Calculated properties

Ba2PtNiZn6 (Fm-3m, no. 225) by r2SCAN => unit cell volume (40 atoms) 885.9 Å³, volume per atom 22.15 Å³
Pd2Au2Zn (C2/m, no. 12) by r2SCAN => cell volume V 313.4 Å³, number of formula units Z 4
Rh3Co4Ni (Pmm2, no. 25) by PBEsol => cell volume (8 atoms) 94.27 Å³
NbW2MoTe8 (Pmm2, no. 25) by rev-vdW-DF2 => unit cell volume (Z = 1) 310.4 Å³
Cs5HBr3F (Cm, no. 8) by HSE06 => conventional cell volume (20 atoms) 843.9 Å³
Ti2Sn3S4Se6 (P3m1, no. 156) by r2SCAN+D3(BJ) => unit cell volume (15 atoms) 350.4 Å³
ZnZrO3 (Pnma) by r2SCAN => volume of the unit cell 229.1 Å³, number of formula units Z 4
Sc3RuC4 (Immm, no. 71) by r2SCAN => conventional cell volume 184.1 Å³, number of atoms in the cell 16, volume per atom 11.50 Å³
LiPd2 (Fd-3m) by HSE06 => unit cell volume (24 atoms) 399.0 Å³, volume per atom 16.62 Å³
CrV3O6 (P1, no. 1) by r2SCAN+U => cell volume V (Z = 1) 100.4 Å³
NiPtF6 (R-3, no. 148) by HSE06 => unit cell volume (hexagonal axes, Z = 3) 301.2 Å³
Zr3V4Fe2 (P-1, no. 2) by r2SCAN => cell volume V 288.2 Å³, number of formula units Z 2